Calculated properties

B1 yttrium antimonide, on the lattice of LaSb | LDA (VWN) | electronic density of states near the Fermi level (within about 0.2 eV) 0.140 states/eV per atom
tetragonal beryllium sulfate (I-4) | PBEsol | bulk modulus K 32 GPa